Calculated properties

## Au-In-Sn compound Au$_6$In$_2$Sn (space group C2/m, No. 12)
r²SCAN results
interband ε2 (3 eV): 11
interband ε2 (5 eV): 4.5

## palladium telluride (Pd$_5$Te) (space group C2/m, No. 12)
r²SCAN results
states at the Fermi level: 0.52 per eV per atom

## C30H28N2O4S4 (space group P-1)
r2SCAN+rVV10 results
energy above hull: 177 meV/atom
cohesive energy: 4.99 eV/atom
density: 1.52 g/cm³

## Pd-Ag-Ga compound Pd$_5$AgGa (space group P4/mmm, No. 123)
r²SCAN results
unscreened plasma energy of free electrons: 5.33 eV
least unscreened plasma energy over polarisations: 4.78 eV
plasmonic quality −ε1/ε2 at 633 nm: 0.39
sunlight absorbed by an opaque piece: 37 %
daylight through a 10 nm film: 27 %
width of hyperbolic range: 0.00 eV

## CaMgPO$_4$F (space group C2/c, No. 15)
HSE results
theoretical least direct gap: 7.69 eV
theoretical band gap with spin-orbit coupling: 7.69 eV

## ordered K$_{0.5}$Li$_{0.5}$SnBr$_3$ (space group R3, No. 146)
PET-OMat-S (machine-learned potential) results
formation energy: -1.25 eV/atom

## yttrium molybdenum nitride (YMoN$_2$) (space group P-1, No. 2)
r²SCAN results
shear modulus: 149 GPa
Young's modulus: 368 GPa

## Co5GaAl4 (space group P4/mmm)
SOGGA results
volume: 11.2 Å³/atom

## ordered CdTe$_{0.25}$Se$_{0.25}$S$_{0.5}$ (space group I-4, No. 82)
r2SCAN+rVV10 results
net magnetic moment: 0.00 μB/atom

## Mn3Cr5 (space group Im-3m)
AM05 results
density of states within about 0.2 eV of the Fermi level: 1.517 states/eV per atom

## yttrium aluminum nitride (YAl$_2$N$_3$) (space group Cmc2$_1$, No. 36)
r²SCAN results
percent change of axes for 1 percent of volume (a): 0.33
percent change of axes for 1 percent of volume (b): 0.32
percent change of axes for 1 percent of volume (c): 0.35

## ordered Sr$_2$Sb$_{0.5}$As$_{0.5}$ (space group P4/mmm, No. 123)
PET-OMat-S (machine-learned potential) results
formation energy: -0.83 eV/atom

## silver hafnium fluoride (Ag$_2$HfF$_6$) (space group P4$_2$/mnm, No. 136)
r2SCAN shifted to the HSE06 gap results
refractive index at 589 nm (across c): 1.55
refractive index at 589 nm (along c): 1.56

## Pb$_x$Sc$_{1-x}$Se (x = 0.733) (space group Fm-3m, No. 225), disordered solid solution
r2SCAN+rVV10 results
remark: The cell didn't keep the structure that is given, since its atoms moved up to 1.1 Å from their sites and it was strained by 9%, so its values are those of a distorted form
mixing energy: 26.6 meV/atom
interaction parameter: 0.272 eV per shared site
density: 7.24 g/cm³
volume above Vegard's law: 7.1 %

## Pd$_3$TeO$_6$ (space group C2/m, No. 12), temperature: 900, bands: hse06, carriers: electrons, doping: 19
AMSET without the carriers' screening of phonons (r2SCAN's bands fitted to HSE06's, with spin-orbit coupling) results
Seebeck coefficient with 10¹⁹ electrons per cm³ at 900 K by AMSET: -465 μV/K
peak power factor with electrons at 900 K by AMSET: 9.9 μW/(cm K²)
peak power factor with electrons at 900 K by AMSET along the best axis: 14.8 μW/(cm K²)
ratio of the best axis's peak power factor with electrons at 900 K by AMSET to the worst axis's at that doping: 2.1
peak figure of merit with electrons at 900 K for an assumed lattice: 0.62

## V-W-Rh compound V$_2$WRh (space group P4/mmm, No. 123)
HSE results
volume: 13.9 Å³/atom